Simulation summary

crystal	space group	system	functional	remark	result
orthorhombic Ba1 La2 O4	Pnma, No. 62	native oxygen interstitial (O_i)	hybrid DFT (HSE06)	further charges may be stable	E(0/2-) - E_VBM 2.15 eV; E_CBM - E(0/2-) 2.39 eV
Hg3BeSeTe3	Pmm2	-	DFT (r2SCAN)	-	enthalpy of formation -0.26 eV atom⁻¹
monoclinic Ba6 Br1 N1 Sn2	P21/c, No. 14	-	HSEsol	-	enthalpy of formation -0.97 eV atom⁻¹
tetragonal Ba2 In3 Sn1 Zn4	P-4m2, No. 115	-	DFT (r2SCAN)	-	enthalpy of formation -0.40 eV atom⁻¹